[r2SCAN] Ru2TaGe (space group C2/m): net magnetic moment = 0.00 μB/formula unit
[HSE06] Li3Ce2C4O12F (space group P63/mmc) (remark: another spin order may be lower): net magnetic moment = 2.00 μB/formula unit
[r2SCAN] ZrTiZnN (space group Cmcm): net magnetic moment = 0.00 μB/formula unit
[r2SCAN+rVV10] orthorhombic WTe2: net magnetic moment = 0.00 μB/formula unit
[r2SCAN+rVV10] BiMnSn2Te5 (space group P2_1): net magnetic moment = 0.00 μB/formula unit
[r2SCAN+rVV10] Cu2SeS (space group R3m): net magnetic moment = 0.00 μB/formula unit
[r2SCAN] MoFeP (space group Pnma): net magnetic moment = 0.00 μB/formula unit
[SCAN] Bi2SnS4 (space group Pnma): net magnetic moment = 0.00 μB/formula unit
[r2SCAN+rVV10] defect chalcopyrite CdAl2Te4 (space group I-4): net magnetic moment = 0.00 μB/formula unit
[r2SCAN] Hf2Zr6Pd3Ag (space group P4/mmm): net magnetic moment = 0.00 μB/formula unit
[r2SCAN] Ba8Sr7MoO4(O2)14 (space group P1): net magnetic moment = 0.00 μB/formula unit
[PBE+D3(BJ)] TiVS2Se2 (space group P3m1) (remark: another spin order may be lower): net magnetic moment = 0.84 μB/formula unit
[r2SCAN] SrSb2B2O7 (space group R32): net magnetic moment = 0.00 μB/formula unit
[r2SCAN] SrMnGe2O7 (space group Cmcm): net magnetic moment = 0.00 μB/formula unit
[r2SCAN] LaFe2Sn (space group P6_3/mmc) (remark: another spin order may be lower): net magnetic moment = 4.50 μB/formula unit
[r2SCAN+U] BaGd2NiO5 (space group Immm): net magnetic moment = 0.00 μB/formula unit
[r2SCAN] MgNbF7 (space group Imma): net magnetic moment = 0.00 μB/formula unit
[PBEsol0] Bi2FeAlO6 (space group R3) (remark: other calculations of this phase find no net moment): net magnetic moment = 5.0 μB/formula unit
[r2SCAN] HfFeIr2Co2Al2 (space group P-4m2) (remark: another spin order may be lower): net magnetic moment = 6.0 μB/formula unit
[r2SCAN] MoFe2B4 (space group Immm): net magnetic moment = 0.00 μB/formula unit
[r2SCAN+rVV10] RbHI2 (space group C2/m): net magnetic moment = 0.00 μB/formula unit
[r2SCAN] Chevrel-phase ErMo6Se8 (remark: 4f moments left out): net magnetic moment = 0.00 μB/formula unit
[r2SCAN] Fe6CoRh (space group P-4m2) (remark: doubtful; another spin order may be lower): net magnetic moment = 18.85 μB/formula unit
[HSE06] K3Ag3P2 (space group R-3m): net magnetic moment = 0.00 μB/formula unit